Simulation summary

HSE06+SOC run on antiperovskite Sr3SbN (space group Pm-3m), electrons finished: S (900 K, doping 1e+18 cm⁻³) = -506 μV/K, S (900 K, doping 1e+19 cm⁻³) = -355 μV/K, S (900 K, doping 1e+20 cm⁻³) = -174 μV/K
HSE06+SOC run on Sn2Li7 (space group Cmmm, no. 65), positive charge carriers (holes) finished: S (900 K, doping 1e+18 cm⁻³) = -12 μV/K, S (900 K, doping 1e+19 cm⁻³) = -12 μV/K, S (900 K, doping 1e+20 cm⁻³) = -11 μV/K, S (900 K, doping 1e+21 cm⁻³) = -4 μV/K
HSE06+SOC run on NaCl-type SnTe, positive charge carriers (holes) finished: S (900 K, doping 1e+18 cm⁻³) = 70 μV/K, S (900 K, doping 1e+19 cm⁻³) = 130 μV/K, S (900 K, doping 1e+20 cm⁻³) = 188 μV/K
HSE06+SOC run on Ga4CdAs4S (space group R3m, no. 160), positive charge carriers (holes) finished: S (900 K, doping 1e+18 cm⁻³) = 559 μV/K, S (900 K, doping 1e+19 cm⁻³) = 365 μV/K, S (900 K, doping 1e+20 cm⁻³) = 196 μV/K, S (900 K, doping 1e+21 cm⁻³) = 87 μV/K
HSE run on SmSF (space group P4/nmm, no. 129), positive charge carriers (holes) finished: S (900 K, doping 1e+18 cm⁻³) = 707 μV/K, S (900 K, doping 1e+19 cm⁻³) = 509 μV/K, S (900 K, doping 1e+20 cm⁻³) = 313 μV/K, S (900 K, doping 1e+21 cm⁻³) = 140 μV/K
HSE06+SOC run on ThSiSe (space group I4/mmm, no. 139), positive charge carriers (holes) finished: S (900 K, doping 1e+19 cm⁻³) = 26 μV/K, S (900 K, doping 1e+20 cm⁻³) = 33 μV/K
r2SCAN+SOC run on 2H-MoTe2 (space group P63/mmc), holes (remark: The undoped crystal's own electrons and holes change the coefficient by 10 μV/K or more up to 10¹⁹ per cm³ at 900 K, and the second set's often at heavier doping and lower temperature too. Those values, of which some even have their sign reversed, hang on the gap, and on giving electrons and holes the same relaxation time. r2SCAN usually makes a gap too narrow. HSE06 gives these bands a gap of 1.15 eV) finished: S (900 K, doping 1e+19 cm⁻³) = 476 μV/K, S (900 K, doping 1e+20 cm⁻³) = 350 μV/K, S (900 K, doping 1e+21 cm⁻³) = 170 μV/K
r2SCAN+SOC run on RbBS2 (space group R-3c, no. 167), conduction-band electrons finished: S (900 K, doping 1e+18 cm⁻³) = -773 μV/K, S (900 K, doping 1e+19 cm⁻³) = -574 μV/K, S (900 K, doping 1e+20 cm⁻³) = -376 μV/K, S (900 K, doping 1e+21 cm⁻³) = -174 μV/K
HSE06+SOC run on Ag3O (space group P-31m, no. 162), conduction-band electrons finished: S (900 K, doping 1e+18 cm⁻³) = -85 μV/K, S (900 K, doping 1e+19 cm⁻³) = -89 μV/K, S (900 K, doping 1e+20 cm⁻³) = -112 μV/K, S (900 K, doping 1e+21 cm⁻³) = -51 μV/K
r2SCAN+SOC run on orthorhombic InAgS2, positive charge carriers (holes) (remark: The undoped crystal's own electrons and holes change the coefficient by 10 μV/K or more up to 10¹⁸ per cm³ at 900 K, and the second set's often at heavier doping and lower temperature too. Those values hang on the gap, and on giving electrons and holes the same relaxation time. r2SCAN usually makes a gap too narrow. HSE06 gives these bands a gap of 1.61 eV) finished: S (900 K, doping 1e+18 cm⁻³) = 518 μV/K, S (900 K, doping 1e+19 cm⁻³) = 539 μV/K, S (900 K, doping 1e+20 cm⁻³) = 346 μV/K, S (900 K, doping 1e+21 cm⁻³) = 165 μV/K
HSE06+SOC run on Al3AsTe3 (space group Cm, no. 8), conduction-band electrons finished: S (900 K, doping 1e+18 cm⁻³) = -624 μV/K, S (900 K, doping 1e+19 cm⁻³) = -438 μV/K, S (900 K, doping 1e+20 cm⁻³) = -249 μV/K, S (900 K, doping 1e+21 cm⁻³) = -105 μV/K
HSE06+SOC run on LaP5 (space group P21/m), holes finished: S (900 K, doping 1e+18 cm⁻³) = 22 μV/K, S (900 K, doping 1e+19 cm⁻³) = 355 μV/K, S (900 K, doping 1e+20 cm⁻³) = 261 μV/K, S (900 K, doping 1e+21 cm⁻³) = 88 μV/K
HSE06+SOC run on Pt4SrAs6 (space group C2/c, no. 15), positive charge carriers (holes) finished: S (900 K, doping 1e+18 cm⁻³) = -22 μV/K, S (900 K, doping 1e+19 cm⁻³) = 285 μV/K, S (900 K, doping 1e+20 cm⁻³) = 270 μV/K, S (900 K, doping 1e+21 cm⁻³) = 97 μV/K
HSE06+SOC run on Ca2GeSiN4 (space group I-4), electrons finished: S (900 K, doping 1e+18 cm⁻³) = -546 μV/K, S (900 K, doping 1e+19 cm⁻³) = -353 μV/K, S (900 K, doping 1e+20 cm⁻³) = -195 μV/K, S (900 K, doping 1e+21 cm⁻³) = -134 μV/K
HSE06+SOC run on SnPdSe4 (space group C2/m, no. 12), conduction-band electrons finished: S (900 K, doping 1e+18 cm⁻³) = 14 μV/K, S (900 K, doping 1e+19 cm⁻³) = -83 μV/K, S (900 K, doping 1e+20 cm⁻³) = -313 μV/K, S (900 K, doping 1e+21 cm⁻³) = -165 μV/K
r2SCAN+SOC run on Sr3TeSe2 (space group Immm, no. 71), conduction-band electrons finished: S (900 K, doping 1e+18 cm⁻³) = -630 μV/K, S (900 K, doping 1e+19 cm⁻³) = -432 μV/K, S (900 K, doping 1e+20 cm⁻³) = -239 μV/K, S (900 K, doping 1e+21 cm⁻³) = -84 μV/K
HSE06+SOC run on SrAg2SnSe4 (space group I222), holes finished: S (900 K, doping 1e+18 cm⁻³) = 324 μV/K, S (900 K, doping 1e+19 cm⁻³) = 313 μV/K, S (900 K, doping 1e+20 cm⁻³) = 140 μV/K
HSE run on matlockite-type PrOCl, positive charge carriers (holes) finished: S (900 K, doping 1e+18 cm⁻³) = 870 μV/K, S (900 K, doping 1e+19 cm⁻³) = 671 μV/K, S (900 K, doping 1e+20 cm⁻³) = 473 μV/K, S (900 K, doping 1e+21 cm⁻³) = 275 μV/K
r2SCAN+SOC run on AgYBaS3 (space group Cmcm, no. 63), positive charge carriers (holes) finished: S (900 K, doping 1e+18 cm⁻³) = 712 μV/K, S (900 K, doping 1e+19 cm⁻³) = 514 μV/K, S (900 K, doping 1e+20 cm⁻³) = 321 μV/K, S (900 K, doping 1e+21 cm⁻³) = 149 μV/K
HSE06+SOC run on GaSc3O6 (space group Cmc21, no. 36), positive charge carriers (holes) finished: S (900 K, doping 1e+18 cm⁻³) = 794 μV/K, S (900 K, doping 1e+19 cm⁻³) = 596 μV/K, S (900 K, doping 1e+20 cm⁻³) = 400 μV/K, S (900 K, doping 1e+21 cm⁻³) = 219 μV/K
HSE run on hexagonal HoO3H3, conduction-band electrons finished: S (900 K, doping 1e+18 cm⁻³) = -564 μV/K, S (900 K, doping 1e+19 cm⁻³) = -366 μV/K, S (900 K, doping 1e+20 cm⁻³) = -181 μV/K
r2SCAN+SOC run on NbAgS3 (space group Cmcm, no. 63), positive charge carriers (holes) (remark: The undoped crystal's own electrons and holes change the coefficient by 10 μV/K or more up to 10¹⁹ per cm³ at 300 K, up to 10²⁰ at 600 K and up to 10²⁰ at 900 K, and the second set's often at heavier doping and lower temperature too. Those values hang on the overlap, and on giving electrons and holes the same relaxation time. r2SCAN can close a real gap. HSE06 gives these bands a gap of 0.29 eV) finished: S (900 K, doping 1e+18 cm⁻³) = 26 μV/K, S (900 K, doping 1e+19 cm⁻³) = 32 μV/K, S (900 K, doping 1e+20 cm⁻³) = 82 μV/K, S (900 K, doping 1e+21 cm⁻³) = 81 μV/K
HSE06+SOC run on In2CdCu2Se5 (space group Cm, no. 8), conduction-band electrons finished: S (900 K, doping 1e+18 cm⁻³) = -287 μV/K, S (900 K, doping 1e+19 cm⁻³) = -163 μV/K
r2SCAN+SOC run on PdK2RbF5 (space group P4/mbm, no. 127), positive charge carriers (holes) (remark: The holes are so heavy that they may hop rather than move in bands, which the calculation assumes) finished: S (900 K, doping 1e+18 cm⁻³) = 864 μV/K, S (900 K, doping 1e+19 cm⁻³) = 667 μV/K, S (900 K, doping 1e+20 cm⁻³) = 468 μV/K, S (900 K, doping 1e+21 cm⁻³) = 268 μV/K
HSE06+SOC run on Y2SrF8 (space group C2/m, no. 12), positive charge carriers (holes) (remark: The holes are so heavy that they may hop rather than move in bands, which the calculation assumes) finished: S (900 K, doping 1e+18 cm⁻³) = 870 μV/K, S (900 K, doping 1e+19 cm⁻³) = 672 μV/K, S (900 K, doping 1e+20 cm⁻³) = 474 μV/K, S (900 K, doping 1e+21 cm⁻³) = 278 μV/K
r2SCAN+SOC run on DyLiO2 (space group Pnma, no. 62), positive charge carriers (holes) (remark: The holes are so heavy that they may hop rather than move in bands, which the calculation assumes) finished: S (900 K, doping 1e+18 cm⁻³) = 893 μV/K, S (900 K, doping 1e+19 cm⁻³) = 695 μV/K, S (900 K, doping 1e+20 cm⁻³) = 497 μV/K, S (900 K, doping 1e+21 cm⁻³) = 299 μV/K
HSE06+SOC run on SnGa4S7 (space group Pc, no. 7), conduction-band electrons finished: S (900 K, doping 1e+18 cm⁻³) = -614 μV/K, S (900 K, doping 1e+19 cm⁻³) = -418 μV/K, S (900 K, doping 1e+20 cm⁻³) = -234 μV/K, S (900 K, doping 1e+21 cm⁻³) = -95 μV/K
r2SCAN+SOC run on Zr6O11 (space group Pmm2), electrons (remark: The undoped crystal's own electrons and holes change the coefficient by 10 μV/K or more up to 10¹⁸ per cm³ at 600 K and up to 10¹⁹ at 900 K, and the second set's often at heavier doping and lower temperature too. Those values hang on the gap, and on giving electrons and holes the same relaxation time. r2SCAN usually makes a gap too narrow. HSE06 gives these bands a gap of 1.15 eV) finished: S (900 K, doping 1e+18 cm⁻³) = -50 μV/K, S (900 K, doping 1e+19 cm⁻³) = -308 μV/K, S (900 K, doping 1e+20 cm⁻³) = -298 μV/K, S (900 K, doping 1e+21 cm⁻³) = -110 μV/K
r2SCAN+SOC run on CaKF3 (space group Pnma, no. 62), conduction-band electrons finished: S (900 K, doping 1e+18 cm⁻³) = -563 μV/K, S (900 K, doping 1e+19 cm⁻³) = -366 μV/K, S (900 K, doping 1e+20 cm⁻³) = -179 μV/K
r2SCAN+SOC run on BiMgO3 (space group Pnma), electrons (remark: The undoped crystal's own electrons and holes change the coefficient by 10 μV/K or more up to 10²¹ per cm³ at 300 K, up to 10²¹ at 600 K and up to 10²¹ at 900 K, and the second set's often at heavier doping and lower temperature too. Those values, of which some even have their sign reversed, hang on the overlap, and on giving electrons and holes the same relaxation time. r2SCAN can close a real gap. HSE06 gives these bands no gap) finished: S (900 K, doping 1e+18 cm⁻³) = 1 μV/K, S (900 K, doping 1e+19 cm⁻³) = 1 μV/K, S (900 K, doping 1e+20 cm⁻³) = 1 μV/K, S (900 K, doping 1e+21 cm⁻³) = -6 μV/K
r2SCAN+SOC run on Ca2NH (space group Fd-3m, no. 227), conduction-band electrons finished: S (900 K, doping 1e+18 cm⁻³) = -709 μV/K, S (900 K, doping 1e+19 cm⁻³) = -511 μV/K, S (900 K, doping 1e+20 cm⁻³) = -315 μV/K, S (900 K, doping 1e+21 cm⁻³) = -136 μV/K
r2SCAN+SOC run on GaS (space group R-3m, no. 166), positive charge carriers (holes) finished: S (900 K, doping 1e+18 cm⁻³) = 625 μV/K, S (900 K, doping 1e+19 cm⁻³) = 427 μV/K, S (900 K, doping 1e+20 cm⁻³) = 234 μV/K, S (900 K, doping 1e+21 cm⁻³) = 76 μV/K